First-principles data

Sc2O2(TeO3) (P2_1/c) by r2SCAN => net moment per formula unit 0.00 μB
BeCoF4 (Cmcm) by r2SCAN+U => net magnetic moment 0.00 μB/formula unit
GdVO4 (I41/amd) by r2SCAN (remark: in its own antiferromagnetic order) => total spin moment 0.00 μB/formula unit
BaSm2O4 (Pnma) by HSE06 (remark: 4f moments left out) => total spin moment per formula unit 0.00 μB
orthorhombic Ru2Si3 by r2SCANh => total magnetic moment 0.00 μB per formula unit
CdWN2 (P63mc) by r2SCAN+rVV10 => magnetic moment per formula unit 0.00 μB
TaFe3 (Fm-3m) by PBEsol => net magnetic moment 5.01 μB per formula unit
CsLa2CuSe4 (Cmcm) by HSE06 => total magnetic moment per formula unit 0.00 μB
MgVBr6 (R-3) by HSEsol (remark: another spin order may be lower) => magnetic moment per formula unit 1.00 μB
LaCo3Al2 (P6/mmm) by OFR2 (remark: another spin order may be lower) => total spin moment 1.09 μB/formula unit
LiAlSb4O8 (P-4b2) by r2SCAN => net moment 0.00 μB/formula unit
NiAs-type AlP by r2SCAN => net magnetic moment 0.00 μB per formula unit
Cs3AcNp2O9 (P-3m1) by r2SCAN+U => magnetic moment 0.00 μB per formula unit
terbium iron garnet (Tb3Fe5O12) by optB86b-vdW (remark: 4f moments left out) => total magnetic moment per formula unit 5.0 μB
CoAg3Cu4 (P2/m) by PBEsol (remark: another spin order may be lower) => total magnetic moment 1.46 μB/formula unit
tetragonal Fe2B (I4/mcm) by LDA => total magnetic moment per formula unit 2.18 μB
Mn2MoO5 (I4_1/amd) by r2SCAN => magnetic moment 0.00 μB/formula unit
BiTi2O5 (P21/m) by r2SCAN+U+rVV10 => magnetic moment 0.00 μB/formula unit
NiCuSi (P6_3/mmc) by r2SCAN => magnetic moment per formula unit 0.00 μB
L12 Ni3Al by r2SCAN+D3 => magnetic moment per formula unit 0.9 μB
MgSiTeO6 (P-31c) by HSE06 => total magnetic moment per formula unit 0.00 μB
Cu3In (P6_3/mmc) by r2SCAN => total magnetic moment per formula unit 0.00 μB
Sc4ZrSi5 (Cmcm) by PBE => net magnetic moment 0.00 μB per formula unit
YbCl3 (P4_2/mnm) by r2SCAN+rVV10 => total magnetic moment 0.00 μB per formula unit